When the Cu_Be defect in kesterite Cu2BeSnSe4 (Δμ at the growth limit of lowest defect ΔHf) is calculated with r2SCAN with HSE06 band edges (remark: further charges may be stable), the formation energy with Fermi level at valence band top (charge -1) is 0.81 eV.
When CrCo5As (P4/mmm) is calculated with r2SCAN meta-GGA, the mean Bader basin volume (Cr) is 9.8 Å³, the mean Bader basin volume (Co) is 11.6 Å³ and the mean Bader basin volume (As) is 15.9 Å³.